KNdSe4Si (P21); DFT-HSE06 (remark: 4f levels left out); calculated minimum direct band gap 3.05 eV
CaCr2O8Y (F222); DFT-HSE06; calculated minimum direct band gap 1.81 eV